Computed values

- trigonal NbMoAlC in P-3m1: PBEsol+DMFT γel 4.132 mJ/(mol K²)
- amorphous Si:H (26 at.% H, ρ = 2.096 g/cm³): r2SCAN+rVV10 (remark: a learned potential made the glass) phonon entropy Sph (T = 300 K) 2.04 k_B per atom, vibrational zero-point energy 98.0 meV atom⁻¹
- LaYPd4Si4 in P4/mmm: r2SCAN meta-GGA energy above the convex hull 3 meV atom⁻¹, cohesive energy of the solid 5.28 eV/atom, DOS at EF 0.46 per eV per atom, bare linear specific-heat coefficient γb 10.8 mJ/(mol K²), calculated density 7.21 g/cm³
- Sc2SbTe in P4/mmm: r2SCAN+rVV10 energy above the convex hull 40 meV atom⁻¹, cohesive energy of the solid 4.68 eV/atom, DOS at EF 0.47 per eV per atom, bare linear specific-heat coefficient γb 4.40 mJ/(mol K²), calculated density 5.61 g/cm³, SOC-corrected formation energy -1.241 eV/atom